crystal, space group, system, functional, remark, result
Sr5As3F, I4/mcm, -, r2SCAN+rVV10, -, energy separation ΔE to the next valence band 0.00 eV
Cr(PO4)F, C2/c, -, r2SCAN+U, -, G 38.3 GPa; elastic modulus (E) 99.7 GPa; Poisson's coefficient ν 0.30; mass density 3.37 g/cc; hydrostatic bulk modulus 81.7 GPa; universal elastic anisotropy index 3.0
Ba3LaScS6, R-3c, -, r2SCAN+rVV10, -, G 32.7 GPa; elastic modulus (E) 81.7 GPa; Poisson's coefficient ν 0.25; mass density 4.37 g/cc; hydrostatic bulk modulus 53.6 GPa; universal elastic anisotropy index 0.21
Cd2Zn2SSe3, P3m1, -, DFT (PBEsol), -, average volume per atom 24.3 Å3/atom
Zr2CoB6, Pbam, -, r2SCAN meta-GGA, -, elastic constant C44 178 GPa; elastic constant C55 180 GPa; elastic constant C66 241 GPa
RuO2, P42/mnm, -, vdW-DF3-opt2, -, density of electronic states g(E) within roughly 0.4 eV on either side of the Fermi level 0.689 states/eV per atom
Ba2CrO4, I4/mmm, keeping the Ba2MoO4 lattice, SevenNet-l3i5 (machine-learned potential), -, wavenumber of the lowest-lying optical phonon at the Brillouin zone centre (negative if imaginary) -138.5 1/cm
Cu8Ga2Al, C2/m, -, r2SCAN meta-GGA, -, principal component of the electric field gradient at the gallium site -2.21 ×10²¹ V/m²; η of the EFG at Ga 0.37; modulus of the gallium nuclear quadrupole coupling e²Qq/h 9.14 MHz; highest nuclear quadrupole resonance frequency of gallium 4.67 MHz; principal component of the electric field gradient at the aluminum site 0.24 ×10²¹ V/m²; η of the EFG at Al 0.88
ZrTiAs, I4/mmm, -, r2SCAN meta-GGA, -, Im ε_inter at ħω = 3 eV 12; Im ε_inter at ħω = 5 eV 9.4
Nb2CoRh, P4/mmm, -, r2SCAN meta-GGA, -, Im ε_inter at ħω = 0.5 eV 74; Im ε_inter at ħω = 0.75 eV 47; Im ε_inter at ħω = 1 eV 40; Im ε_inter at ħω = 1.25 eV 34; Im ε_inter at ħω = 1.5 eV 30; Im ε_inter at ħω = 2 eV 30
ScHfRuNi, F-43m, -, HISS+SOC, -, computed E_gap 0.00 eV
Mg2Pd3, C2/m, -, r2SCAN meta-GGA, -, Mg–Pd nearest-neighbor distance 2.64 Å; shortest Pd–Pd distance 2.74 Å
Li2MgSnSe2S2, Pc, -, SevenNet-0 (machine-learned potential), -, ΔEf -1.00 eV atom⁻¹
Tl3La2AcS6, C2/m, -, r2SCAN+rVV10, -, conduction-band effective mass at 2° from the a axis 1.3 m₀; electron effective mass along the b axis 1.5 m₀; effective electron mass at 2° to the ab-plane normal 1.9 m₀
RaB2C2, I4/mcm, -, r2SCAN meta-GGA, -, computed minimum direct energy gap 0.38 eV; computed E_gap with SO coupling 0.13 eV
Li3IrH4, Cmcm, -, r2SCAN meta-GGA, -, conduction-band density-of-states effective mass 0.56 m₀; conduction-band effective DOS at 300 K 1.1e+19 per cm³; CB1–CB2 separation 0.35 eV; valence-band hole effective mass 0.28 m₀; hole DOS effective mass 6.8 m₀; effective density of states at the valence band edge at 300 K 4.5e+20 per cm³
YRhO3, Pnma, -, r2SCAN meta-GGA, -, ΔEf -2.44 eV atom⁻¹
BeAl2C2, P-3m1, -, HSE06 with spin-orbit coupling, -, computed E_gap 1.91 eV
bixbyite In2O3, -, V_In–F_i, HSE06 hybrid DFT, v_In–F_i(-2) can rearrange into a lower defect; the host may rearrange around v_In–F_i(-2); v_In–F_i can rearrange into a lower defect; F_i can rearrange into a lower defect, "binding energy (n-type limit, EF = Ec, isolated defects minus complex) -0.62 eV"
MgHgS2, Cm, -, DFT (PBEsol), -, ΔEf -0.77 eV atom⁻¹
β-CaP2O6(001) slab, -, "outermost layer O, subsurface PO2 and O, from the bulk band edges", r2SCAN meta-GGA, -, surface ionization potential (IP) 9.81 eV
Cs3ScS3, C2/m, -, r2SCAN+rVV10, -, hole effective mass mh* at 12° to the [10−1] axis 2.1 m₀; hole effective mass mh* at 18° to the [101] axis 2.6 m₀; hole effective mass along the b axis 34 m₀
X1-Y2SiO5, -, conduction-band electrons, HSE06+SOC, -, highest power factor normalised by the relaxation time at 300 K 3.0 ×10¹⁰ W/(m K² s); highest power factor normalised by the relaxation time at 600 K 8.5 ×10¹⁰ W/(m K² s); highest power factor normalised by the relaxation time at 900 K 14 ×10¹⁰ W/(m K² s)
Rh4SbAs3, Pm, -, r2SCAN meta-GGA, -, elastic constant C11 244 GPa; elastic constant C12 139 GPa; elastic constant C13 122 GPa; elastic constant C22 233 GPa; elastic constant C23 122 GPa; elastic constant C33 205 GPa